Computed values

1. RbCrMo2O8 [P-3]: HSE06 hybrid DFT maximum absolute local magnetic moment on Cr (atomic-sphere integration) 2.41 Bohr magnetons
2. Cs2NaRuF6 [Fm-3m]: HSE06 hybrid DFT maximum absolute local magnetic moment on Ru (atomic-sphere integration) 0.66 Bohr magnetons
3. CsLiOs2O8 [C2/m]: HSE06 hybrid DFT maximum absolute local magnetic moment on Os (atomic-sphere integration) 0.30 Bohr magnetons, maximum absolute local magnetic moment on O (atomic-sphere integration) 0.10 Bohr magnetons
4. SrY(BO3)2 [C2/c]: HSE06 hybrid DFT maximum absolute local magnetic moment on O (atomic-sphere integration) 0.17 Bohr magnetons
5. Sr4MgV3O12 [I4/mmm]: HSE06 hybrid DFT maximum absolute local magnetic moment on V (atomic-sphere integration) 0.74 Bohr magnetons
6. TlUBr5 [C2/c]: HSE06 hybrid DFT maximum absolute local magnetic moment on U (atomic-sphere integration) 1.94 Bohr magnetons
7. CaFe4(PO4)4 [P-1]: HSE06 hybrid DFT maximum absolute local magnetic moment on Fe (atomic-sphere integration) 3.93 Bohr magnetons, maximum absolute local magnetic moment on O (atomic-sphere integration) 0.12 Bohr magnetons
8. Li4Au3F12 [Im-3]: HSE06 hybrid DFT maximum absolute local magnetic moment on Au (atomic-sphere integration) 0.20 Bohr magnetons
9. Ag4MnCl7 [P1]: HSE06 hybrid DFT maximum absolute local magnetic moment on Mn (atomic-sphere integration) 4.47 Bohr magnetons
10. aeschynite-type YCrWO6: HSE06 hybrid DFT maximum absolute local magnetic moment on Cr (atomic-sphere integration) 2.42 Bohr magnetons
11. MgMoF5 [C2/c]: HSE06 hybrid DFT maximum absolute local magnetic moment on Mo (atomic-sphere integration) 1.71 Bohr magnetons
12. BaSnVF6 [P1]: HSE06 hybrid DFT maximum absolute local magnetic moment on V (atomic-sphere integration) 2.22 Bohr magnetons
13. MgSbF6 [R-3]: HSE06 hybrid DFT maximum absolute local magnetic moment on Sb (atomic-sphere integration) 0.18 Bohr magnetons
14. InMo4O6 [P4/mbm]: HSE06 hybrid DFT maximum absolute local magnetic moment on Mo (atomic-sphere integration) 1.09 Bohr magnetons
15. Na(O2)4 [R-3m]: HSE06 hybrid DFT maximum absolute local magnetic moment on O (atomic-sphere integration) 0.55 Bohr magnetons
16. La4Sn2Si [C2/m]: HSE06 hybrid DFT maximum absolute local magnetic moment on La (atomic-sphere integration) 0.12 Bohr magnetons
17. manganous carbonate [Pnma]: HSE06 hybrid DFT maximum absolute local magnetic moment on Mn (atomic-sphere integration) 4.30 Bohr magnetons [measured: MnCO3 (calcite, R-3c): ordered moment = 5 μB (for Mn)]
18. BiMo2O7(O3) [P21/m]: HSE06 hybrid DFT maximum absolute local magnetic moment on O (atomic-sphere integration) 0.31 Bohr magnetons
19. CaMo2O4 [Cmcm]: HSE06 hybrid DFT maximum absolute local magnetic moment on Mo (atomic-sphere integration) 1.59 Bohr magnetons
20. Ag2BiCl6 [P42/mnm]: HSE06 hybrid DFT maximum absolute local magnetic moment on Ag (atomic-sphere integration) 0.21 Bohr magnetons, maximum absolute local magnetic moment on Cl (atomic-sphere integration) 0.10 Bohr magnetons
21. barysilite (Pb8MnSi6O21): HSE06 hybrid DFT maximum absolute local magnetic moment on Mn (atomic-sphere integration) 4.32 Bohr magnetons
22. PdAlIrO6 [P-31c]: HSE06 hybrid DFT maximum absolute local magnetic moment on Ir (atomic-sphere integration) 0.86 Bohr magnetons, maximum absolute local magnetic moment on Pd (atomic-sphere integration) 0.16 Bohr magnetons, maximum absolute local magnetic moment on O (atomic-sphere integration) 0.15 Bohr magnetons
23. Ba3SrU2O9 [C2]: HSE06 hybrid DFT maximum absolute local magnetic moment on U (atomic-sphere integration) 0.86 Bohr magnetons
24. Rb2KFeF6 [Fm-3m]: HSE06 hybrid DFT maximum absolute local magnetic moment on Fe (atomic-sphere integration) 4.12 Bohr magnetons